Q: What does HSE06 hybrid DFT give for gallium substituting for aluminum neighboring an interstitial copper atom in alpha-aluminum oxide (R-3c, rhombohedral)?
A: The transition level above valence band (+3/+2) is 0.84 eV, the transition level below conduction band (+3/+2) is 7.27 eV, the transition level above valence band (+2/+1) is 2.78 eV and the transition level below conduction band (+2/+1) is 5.33 eV.

Q: What does HSE06 hybrid DFT give for a vacancy on the hydrogen sublattice in (H3O)LiSO4 (Pna21, orthorhombic) (4a site at (0.01, 0.18, 0.48)) (remark: further charges may be stable)?
A: The transition level above valence band (0/-1) is 0.70 eV and the transition level below conduction band (0/-1) is 6.99 eV.

Q: What does HSE06 hybrid DFT give for Si vacancy in monoclinic Cu2SiS3 (Cc)?
A: The transition level above valence band (-1/-2) is 1.43 eV, the transition level below conduction band (-1/-2) is 1.03 eV, the transition level above valence band (-2/-3) is 1.60 eV, the transition level below conduction band (-2/-3) is 0.86 eV, the transition level above valence band (-3/-4) is 2.42 eV and the transition level below conduction band (-3/-4) is 0.04 eV.

Task: estimate the r2SCAN meta-GGA result for phosphorus substituting for oxygen in Ga40O60 glass (at.%) (mean across sites) (remark: the same calculation in HSE06 failed its lab check; a learned potential made the glass).
Answer: transition level above valence band (+1/0) 2.35 eV, transition level above valence band (0/-1) 1.59 eV and transition level above valence band (+1/-1) 1.97 eV

Task: estimate the r2SCAN with HSE06 band edges result for vanadium substituting for indium in Ra2In2O5 (Ima2, orthorhombic) (4b position, fractional coordinates 0.25, 0.56, 0.02) (remark: further charges may be stable).
Answer: transition level above valence band (+2/+1) 1.56 eV

Task: estimate the r2SCAN+rVV10 with HSE06 band edges result for promethium substituting for calcium in Ca5Sn2As6 (Pbam, orthorhombic) (4g site at (0.13, 0.57, 0)) (remark: further charges may be stable; 4f levels left out).
Answer: transition level above valence band (+1/0) 0.79 eV and transition level below conduction band (+1/0) 0.01 eV

Task: estimate the DD-RSH-CAM result for a lutetium-on-barium antisite in Ba3Lu4O9 (R3, rhombohedral) (3a site at (0, 0, 0.16)).
Answer: transition level above valence band (+1/-1) 5.89 eV and transition level below conduction band (+1/-1) 0.53 eV

Task: estimate the HSE06 hybrid DFT result for silicon substituting for gallium neighboring a vacancy on the gallium sublattice in GaP (gallium phosphide) (remark: Si_Ga–v_Ga can rearrange into a lower defect).
Answer: transition level above valence band (+1/0) 0.10 eV, transition level below conduction band (+1/0) 2.14 eV, transition level above valence band (0/-1) 0.56 eV, transition level below conduction band (0/-1) 1.67 eV, transition level above valence band (-1/-2) 0.85 eV and transition level below conduction band (-1/-2) 1.39 eV

Task: estimate the HSE06 hybrid DFT result for O vacancy in Bi2O2(SeO4) (Ccce) (site 16i at 0.16 0.18 0.41) (remark: further charges may be stable).
Answer: transition level above valence band (+2/0) 1.22 eV and transition level below conduction band (+2/0) 2.31 eV

Q: What does HSE06 hybrid DFT give for zirconium substituting for lutetium in SrLuCuS3 (Cmcm, orthorhombic) (remark: further charges may be stable)?
A: The transition level above valence band (+1/0) is 1.76 eV and the transition level below conduction band (+1/0) is 0.51 eV.

Task: estimate the r2SCAN with HSE06 band edges result for nitrogen substituting for oxygen in post-perovskite magnesium metagermanate (8f site, fractional coordinates 0, 0.37, 0.56).
Answer: transition level above valence band (+3/+2) 0.22 eV, transition level below conduction band (+3/+2) 4.51 eV, transition level above valence band (+2/+1) 1.17 eV, transition level below conduction band (+2/+1) 3.56 eV, transition level above valence band (+1/0) 1.73 eV and transition level below conduction band (+1/0) 3.00 eV

Q: What does r2SCAN+rVV10 with HSE06 band edges give for Eu on Sc's site in Sc2GeSe4 (Fd-3m)?
A: The transition level above valence band (0/-1) is 0.19 eV and the transition level below conduction band (0/-1) is 1.06 eV.

Q: What does r2SCAN+rVV10 with HSE06 band edges give for a tin-on-germanium antisite in SnGeS3 (P21/c, monoclinic) (remark: further charges may be stable)?
A: The transition level above valence band (+1/0) is 0.03 eV and the transition level below conduction band (+1/0) is 2.13 eV.

Task: estimate the HSE06 hybrid DFT result for interstitial H in HfOS (P213).
Answer: transition level above valence band (+1/-1) 2.95 eV and transition level below conduction band (+1/-1) 1.06 eV

Q: What does HSE06 hybrid DFT give for an interstitial gold atom in HfO2 (hafnia) (Pca21, orthorhombic) (remark: further charges may be stable)?
A: The transition level above valence band (+1/-1) is 3.46 eV and the transition level below conduction band (+1/-1) is 2.63 eV.

Q: What does r2SCAN with HSE06 band edges give for a strontium-on-bismuth antisite in Sr2Bi2O2Se3 (C2/m, monoclinic)?
A: The transition level above valence band (0/-1) is 0.01 eV and the transition level below conduction band (0/-1) is 1.68 eV.

Q: What does DD-RSH-CAM give for N on Se's site in CuAlSnSe4 (I-4) (remark: further charges may be stable)?
A: The transition level above valence band (0/-1) is 1.50 eV and the transition level below conduction band (0/-1) is 0.48 eV.

Q: What does r2SCAN+rVV10 with HSE06 band edges give for a vacancy on the nitrogen sublattice in C9H7NO4Zn (C2/c, monoclinic)?
A: The transition level above valence band (+1/0) is 0.70 eV, the transition level below conduction band (+1/0) is 4.00 eV, the transition level above valence band (0/-1) is 3.10 eV and the transition level below conduction band (0/-1) is 1.59 eV.

Task: estimate the HSE06 hybrid DFT result for tungsten substituting for tantalum in Ba2LaTaO6 (C2/m, monoclinic).
Answer: transition level above valence band (+1/0) 3.77 eV, transition level below conduction band (+1/0) 1.33 eV, transition level above valence band (0/-1) 4.29 eV, transition level below conduction band (0/-1) 0.81 eV, transition level above valence band (-1/-2) 4.68 eV and transition level below conduction band (-1/-2) 0.42 eV

Q: What does r2SCAN+rVV10 with HSE06 band edges give for Ni on Sc's site in ScAsS3 (Pnma)?
A: The transition level above valence band (+1/0) is 0.63 eV, the transition level below conduction band (+1/0) is 0.96 eV, the transition level above valence band (0/-1) is 1.01 eV and the transition level below conduction band (0/-1) is 0.58 eV.

Task: estimate the HSE06 hybrid DFT result for Mg on In's site in InVO4 (Cmcm) (remark: further charges may be stable).
Answer: transition level above valence band (+1/-1) 0.67 eV and transition level below conduction band (+1/-1) 4.04 eV

Q: What does r2SCAN with HSE06 band edges give for Li on Zn's site in Zn4P6ON12 (I-43m)?
A: The transition level above valence band (0/-1) is 0.89 eV and the transition level below conduction band (0/-1) is 3.75 eV.

Q: What does r2SCAN with HSE06 band edges give for interstitial Mg in MgSn2O5 (Cmcm) (remark: further charges may be stable)?
A: The transition level above valence band (+2/+1) is 3.41 eV, the transition level below conduction band (+2/+1) is 0.19 eV, the transition level above valence band (+1/0) is 3.55 eV and the transition level below conduction band (+1/0) is 0.05 eV.

Q: What does r2SCAN with HSE06 band edges give for Y vacancy in BaY2O4 (Pnma) (site 4c at 0.07 0.25 0.39) (remark: further charges may be stable)?
A: The transition level above valence band (-2/-3) is 1.83 eV and the transition level below conduction band (-2/-3) is 3.01 eV.

Task: estimate the r2SCAN+rVV10 with HSE06 band edges result for promethium substituting for calcium in CaLaAgTe3 (P21/m, monoclinic) (remark: 4f levels left out).
Answer: transition level above valence band (+1/0) 1.23 eV and transition level below conduction band (+1/0) 0.02 eV

Q: What does r2SCAN+rVV10 with HSE06 band edges give for fluorine substituting for sulfur in Cd4Se3S (Pmn21, orthorhombic) (remark: further charges may be stable)?
A: The transition level above valence band (+1/-1) is 1.66 eV and the transition level below conduction band (+1/-1) is 0.06 eV.

Q: What does r2SCAN meta-GGA give for a hafnium–oxygen divacancy in HfZrO4 (HZO) (Pc, monoclinic) (alloy in an ordered configuration) (remark: the host may rearrange around v_Hf–v_O(+2); a lower state of v_Hf–v_O(+2) may be missing; the host may rearrange around v_Hf–v_O(+1))?
A: The transition level above valence band (+2/+1) is 0.46 eV.

Q: What does HSE06 hybrid DFT give for the nitrogen self-interstitial in InGa3N4 (P3m1, trigonal)?
A: The transition level above valence band (+1/0) is 1.47 eV and the transition level below conduction band (+1/0) is 0.38 eV.

Task: estimate the r2SCAN with HSE06 band edges result for F on O's site in InGaO3 (R-3).
Answer: transition level above valence band (+1/0) 3.40 eV and transition level below conduction band (+1/0) 0.02 eV

Task: estimate the r2SCAN with HSE06 band edges result for a vacancy on the cadmium sublattice in Cd5OS4 (I-4m2, tetragonal) (4e Wyckoff site, (x, y, z) = (0, 0, 0.22)) (remark: further charges may be stable).
Answer: transition level above valence band (+4/+3) 0.68 eV, transition level below conduction band (+4/+3) 1.06 eV, transition level above valence band (+3/+2) 0.86 eV and transition level below conduction band (+3/+2) 0.88 eV

Task: estimate the HSE06 hybrid DFT result for the yttrium self-interstitial in M-yttrium tantalate (C2/c, monoclinic) (remark: further charges may be stable).
Answer: transition level above valence band (+3/+2) 3.80 eV, transition level below conduction band (+3/+2) 1.91 eV, transition level above valence band (+2/+1) 4.20 eV and transition level below conduction band (+2/+1) 1.52 eV

Task: estimate the r2SCAN with HSE06 band edges result for lithium substituting for magnesium in MgZn3S4 (P-43m, cubic).
Answer: transition level above valence band (0/-1) 0.58 eV and transition level below conduction band (0/-1) 2.99 eV